First-principles data

Ga3SiAsTeSe2 (space group P3m1); DD-r2SCANH with spin-orbit coupling; bandgap difference (lowest direct − fundamental, DD-r2SCANH) 0.26 eV
La6WO12 (space group R-3); DD-r2SCANH with spin-orbit coupling; bandgap difference (lowest direct − fundamental, DD-r2SCANH) 0.03 eV
marcasite iron ditelluride (space group Pnnm); DD-r2SCANH with spin-orbit coupling; bandgap difference (lowest direct − fundamental, DD-r2SCANH) 0.47 eV
Sb2O3 (space group Pccn); DD-r2SCANH with spin-orbit coupling; bandgap difference (lowest direct − fundamental, DD-r2SCANH) 0.00 eV
AlSiSe3 (space group P-31m); DD-r2SCANH with spin-orbit coupling; bandgap difference (lowest direct − fundamental, DD-r2SCANH) 0.29 eV
TlGa2(BO3)3 (space group P-3c1); DD-r2SCANH with spin-orbit coupling; bandgap difference (lowest direct − fundamental, DD-r2SCANH) 0.40 eV
brucite-type cadmium(II) hydroxide; DD-r2SCANH with spin-orbit coupling; bandgap difference (lowest direct − fundamental, DD-r2SCANH) 0.40 eV
half-Heusler zirconium nickel tin (space group F-43m); DD-r2SCANH with spin-orbit coupling; bandgap difference (lowest direct − fundamental, DD-r2SCANH) 0.47 eV
thallium tantalum selenide (space group I-43m); DD-r2SCANH with spin-orbit coupling; bandgap difference (lowest direct − fundamental, DD-r2SCANH) 0.11 eV